PET-OMAD-S (machine-learned potential) predicts that Ca4BiAs in I4mm has a volume of the unit cell of 350.2 Å³ and a number of atoms in the cell of 12. HSE06+D3 predicts that O in Cmme has a volume of the unit cell (8 atoms) of 101.7 Å³. r2SCAN meta-GGA predicts that L12 Pd₃Cu has a volume of the unit cell of 56.56 Å³ and a number of formula units Z of 1. r²SCAN+D3(BJ) gives ordered GaSe₀.₃₇₅S₀.₆₂₅ in Cm a volume of the unit cell of 723.1 Å³ and a number of atoms in the cell of 32. PBE+D3(BJ) gives CuAlNCl in R3m a volume of the unit cell (hexagonal axes) of 187.5 Å³, a number of atoms in the cell of 12 and a volume per atom of 15.63 Å³. PET-OMat-S (machine-learned potential) predicts that V₃W in Fm3̄m has a volume of the unit cell (Z = 4) of 225.5 Å³. r²SCAN+rVV10 gives TlBaSBr in R3m a volume of the unit cell (hexagonal axes) of 420.5 Å³ and a number of atoms in the cell of 12. r²SCAN+rVV10 predicts that SbOF₃ in Cmcm has a volume of the unit cell (Z = 4) of 254.6 Å³ and a volume per atom of 12.73 Å³. DFT (PBEsol) predicts that Mg₄MoN₄ in P4̄3m has a volume of the unit cell (Z = 1) of 112.6 Å³ and a volume per atom of 12.52 Å³. DFT (PBE) predicts that Li₂CeAs₂ in P3̄m1 has a volume of the unit cell (5 atoms) of 108.4 Å³. r2SCAN meta-GGA gives AgPdF₆ in P1̄ a volume of the unit cell of 106.1 Å³ and a number of formula units Z of 1. r2SCAN meta-GGA gives NaAlSeS in Pna21 a volume of the unit cell (Z = 4) of 396.8 Å³ and a volume per atom of 24.80 Å³. DFT (PBEsol) predicts that MnCo₂Sn in I4/mmm (remark: not the ground state) has a volume of the unit cell of 102.2 Å³ and a number of formula units Z of 2. r²SCANh predicts that LaScSe3 in Cmcm has a volume of the unit cell (20 atoms) of 505.4 Å³. r2SCAN meta-GGA gives LaY₂Cu₂ in P4/mbm a volume of the unit cell (Z = 2) of 244.0 Å³. DFT (PBE) gives CsRbTeBr6 in F-43m a volume of the unit cell of 1409 Å³, a number of formula units Z of 4 and a volume per atom of 39.14 Å³.